First-principles data

Compound; Space group; Method; Result
YScLu₄Ta₂O₁₄; C2/m; DFT-PBEsol; "cell volume V (Z = 2) 544.9 Å³; volume per atom 12.38 Å³"
BaMgAsF; P4/nmm; SevenNet-l3i5+D3(BJ) (machine-learned potential); cell volume (8 atoms) 183.4 Å³
SrNi₂In₂; I4/mmm; DFT-r2SCAN; unit-cell volume (Z = 2) 207.8 Å³
RbTlSn₂Cl₆; R3; DFT-PBEsol; "cell volume (hexagonal axes, Z = 3) 964.3 Å³; volume per atom 32.14 Å³"
GaAlNBi; Pmn2₁; r2SCAN+D3(BJ); "unit cell volume 157.9 Å³; number of formula units Z 2"
AgGaSe2; P-4m2; PBEsol+D3(BJ); conventional cell volume (4 atoms) 94.16 Å³
AlGe₂Si₂As; Pmn2₁; r2SCAN+rVV10; cell volume V (24 atoms) 520.8 Å³
Mg5RhCu; C2/m; DFT-PBEsol; "volume of the unit cell 262.3 Å³; number of atoms in the cell 14"
Rb₂P₃; Fmmm; PET-OMat-S (machine-learned potential); "conventional cell volume 1340 Å³; number of formula units Z 8"
InAl3AsBi3; Cm; DFT-PBEsol; "unit cell volume 491.7 Å³; number of formula units Z 2"
MnFeHfSi₂; I-4m2; DFT (LDA); unit cell volume (10 atoms) 131.9 Å³
CdZn₃In₂Al₂As₄S₄; Cmm2; DFT-r2SCAN; "volume of the unit cell 742.1 Å³; number of atoms in the cell 32"
Sn2ZnSe3; P-3m1; PET-OMAD-S (machine-learned potential); "unit cell volume 140.2 Å³; number of atoms in the cell 6"
Lu₃InC; Pm-3m; DFT-PBEsol; "cell volume 105.1 Å³; number of atoms in the cell 5"
ordered Cd₀.₅Zn₀.₅O; Cm; MACE-MPA-0 (machine-learned potential); "volume of the conventional unit cell 116.7 Å³; number of atoms in the cell 8; volume per atom 14.58 Å³"
Be₃HgS₄; P-43m; DFT-PBEsol; "unit cell volume 133.1 Å³; number of atoms in the cell 8"